First-principles data

At the DFT (r2SCAN) level, LiMgInMo3O12 in No. 2 shows a quadrupole coupling size (Mg) of 2.99 MHz, a highest NQR line (Mg) of 0.850 MHz, a field gradient Vzz (In) of -4.10 ×10²¹ V/m², a field gradient's asymmetry (In) of 0.92, a quadrupole coupling size (In) of 76.5 MHz and a highest NQR line (In) of 11.8 MHz. At the r2SCAN+U level, Sr3Mn2MoO9 in P-3m1 shows a quadrupole coupling size (Mo) of 0.062 MHz and a highest NQR line (Mo) of 0.018 MHz. According to r2SCAN+rVV10, Sr6BiSb2I3 in C2/m has a quadrupole coupling size (Sb) of 79.3 MHz and a highest NQR line (Sb) of 23.8 MHz. At the r2SCAN+rVV10 level, RbKBr2 in No. 166 shows a quadrupole coupling size (K) of 0.433 MHz, a highest NQR line (K) of 0.217 MHz, a field gradient Vzz (Br) of -0.028 ×10²¹ V/m², a field gradient's asymmetry (Br) of 0.00, a quadrupole coupling size (Br) of 0.206 MHz and a highest NQR line (Br) of 0.103 MHz. According to r2SCAN+rVV10, Li2AgVS4 in No. 111 has a quadrupole coupling size (S) of 6.57 MHz and a highest NQR line (S) of 3.64 MHz. At the r2SCAN+rVV10 level, K2MgHfTe4 in No. 10 shows a quadrupole coupling size (Hf) of 775 MHz and a highest NQR line (Hf) of 164 MHz. At the DFT (r2SCAN) level, LaAcCuS4 in No. 11 shows a quadrupole coupling size (Cu) of 24.9 MHz, a highest NQR line (Cu) of 14.2 MHz, a field gradient Vzz (Ac) of 9.13 ×10²¹ V/m² and a field gradient's asymmetry (Ac) of 0.49. According to r2SCAN+rVV10, GdBrF2 in No. 166 has a quadrupole coupling size (Br) of 12.7 MHz and a highest NQR line (Br) of 6.35 MHz. According to r2SCAN+U, ZnMoF6 in No. 163 has a quadrupole coupling size (Mo) of 9.02 MHz, a highest NQR line (Mo) of 2.70 MHz, a field gradient Vzz (F) of 10.7 ×10²¹ V/m² and a field gradient's asymmetry (F) of 0.18. At the DFT (r2SCAN) level, LaNiPdSbAs in No. 129 shows a quadrupole coupling size (Ni) of 2.03 MHz, a highest NQR line (Ni) of 1.02 MHz, a field gradient Vzz (Sb) of 3.00 ×10²¹ V/m², a field gradient's asymmetry (Sb) of 0.00, a quadrupole coupling size (Sb) of 39.4 MHz and a highest NQR line (Sb) of 11.8 MHz. At the DFT (r2SCAN) level, barytocalcite barium calcium carbonate shows a quadrupole coupling size (Ca) of 0.986 MHz and a highest NQR line (Ca) of 0.209 MHz. According to r2SCAN+rVV10, RbK2Ag3P2 in R-3m has a quadrupole coupling size (K) of 0.520 MHz, a highest NQR line (K) of 0.260 MHz, a field gradient Vzz (Ag) of -21.0 ×10²¹ V/m², a field gradient's asymmetry (Ag) of 0.12, a field gradient Vzz (P) of 0.89 ×10²¹ V/m² and a field gradient's asymmetry (P) of 0.00. At the DFT (r2SCAN) level, Sr2PdCu3Sb4 in No. 115 shows a quadrupole coupling size (Pd) of 10.3 MHz and a highest NQR line (Pd) of 3.10 MHz. At the r2SCAN+rVV10 level, Sr8BiSb3I4 in No. 166 shows a quadrupole coupling size (Sb) of 79.7 MHz and a highest NQR line (Sb) of 23.9 MHz. At the DFT (r2SCAN) level, CoNi2Pd in P4/mmm shows a quadrupole coupling size (Ni) of 2.96 MHz, a highest NQR line (Ni) of 1.48 MHz, a field gradient Vzz (Pd) of 1.54 ×10²¹ V/m², a field gradient's asymmetry (Pd) of 0.00, a quadrupole coupling size (Pd) of 24.6 MHz and a highest NQR line (Pd) of 7.37 MHz. According to r2SCAN+rVV10, Ba2CaTe2 in P4/mbm has a quadrupole coupling size (Ca) of 2.59 MHz, a highest NQR line (Ca) of 0.555 MHz, a field gradient Vzz (Te) of 7.78 ×10²¹ V/m² and a field gradient's asymmetry (Te) of 0.79. At the DFT (r2SCAN) level, MgNi5Sb in No. 123 shows a quadrupole coupling size (Sb) of 79.3 MHz and a highest NQR line (Sb) of 23.8 MHz. At the r2SCAN+rVV10 level, K2CeI2Cl4 in C2/m shows a quadrupole coupling size (Cl) of 4.27 MHz and a highest NQR line (Cl) of 2.15 MHz. At the DFT (r2SCAN) level, Ba2Au7Ga2 in No. 12 shows a quadrupole coupling size (Ga) of 25.1 MHz and a highest NQR line (Ga) of 13.9 MHz. According to DFT (r2SCAN), SrVGe3 in P63/mmc has a quadrupole coupling size (V) of 2.86 MHz, a highest NQR line (V) of 0.612 MHz, a field gradient Vzz (Ge) of 3.58 ×10²¹ V/m², a field gradient's asymmetry (Ge) of 0.46, a quadrupole coupling size (Ge) of 17.0 MHz and a highest NQR line (Ge) of 2.78 MHz. At the DFT (r2SCAN) level, Ti3CoZn in P21/m shows a quadrupole coupling size (Zn) of 15.4 MHz and a highest NQR line (Zn) of 4.34 MHz. According to DFT (r2SCAN), Cd2OS in No. 62 has a quadrupole coupling size (S) of 5.72 MHz and a highest NQR line (S) of 2.86 MHz. According to r2SCAN+rVV10, CrSbS3 (chromium antimony trisulfide) in No. 62 has a quadrupole coupling size (Sb) of 269 MHz and a highest NQR line (Sb) of 80.3 MHz. At the DFT (r2SCAN) level, Ca(BF4)F in C2/c shows a quadrupole coupling size (B) of 0.111 MHz and a highest NQR line (B) of 0.060 MHz.